Calculated properties

Within r²SCAN, Ti2MoGe in P4/mmm is found to have a quadrupole coupling size (Mo) of 4.57 MHz, a highest NQR line (Mo) of 1.37 MHz, a field gradient Vzz (Ge) of -3.35 ×10²¹ V/m², a field gradient's asymmetry (Ge) of 0.00, a quadrupole coupling size (Ge) of 15.9 MHz and a highest NQR line (Ge) of 2.64 MHz.